| Crystal | Space group | Case | Theory | Result |
|---|---|---|---|---|
| TiFeIr4Zn2 | P4/mmm | - | DFT-r2SCAN | electronic density of states at the Fermi level N(EF) 0.18 per eV per atom |
| Cu3Ni16O19 | R3 | - | r2SCAN+U | modulus of rigidity 85 GPa; modulus of elasticity in tension 225 GPa |
| Zr2TiN | P63/mmc | (10-10) face, 11.0 Å thick film | HISS | density of states within about 0.2 eV of the Fermi energy 0.496 states/eV per atom |
| Na6CoSe4 | P63mc | - | DFT-r2SCAN | distance to the convex hull 0.0 meV atom⁻¹; cohesive energy 3.04 eV atom⁻¹; density 3.22 g cm⁻³ |
| Sc4Mg3Fe | P4/mmm | - | DFT-r2SCAN | plasma frequency 3.28 eV; Fermi velocity vF (rms) 3.64 ×10⁵ m/s; interconnect figure of merit ρλ 18.7 ×10⁻¹⁶ Ω m²; lowest free-carrier plasma energy 1.02 eV; maximum plasma frequency 3.95 eV; resistivity scaling figure of merit ρλ for the best axis 13.2 ×10⁻¹⁶ Ω m² |
| V2RuPt | Cmmm | - | OFR2 | density of states within about 0.4 eV of the Fermi energy 0.805 states/eV per atom |
| Mg4MnGe3O12 | R-3 | (0001) face | r2SCAN+U | surface energy σ 1.13 J/m^2 |
| pyrochlore Eu2Ti2O7 | - | - | DFT-r2SCAN | magnetization M 1.09 μ_B/atom |
| SrV(PO4)2 | C2/m | - | r2SCAN+U and HSE06 | largest ωLO among the polar modes 1197 cm⁻¹ |
| CoTe2O5 | Pbcn | - | r2SCAN+U | energy separation to the next valence band of the same spin 0.38 eV |
| ScInO3 | R3 | Ge substituting for In (site 1 of 2), 1 in 8 | PET-OMat-S (machine-learned potential) | substitution energy 0.96 eV |
| Sr4Pd3Pt | Pmm2 | - | DFT-r2SCAN | Sr 4d partial density of states at the Fermi level per eV per Sr atom 0.19; Pd 4d partial density of states at the Fermi level per eV per Pd atom 0.089; Pt 5d partial density of states at the Fermi level per eV per Pt atom 0.11 |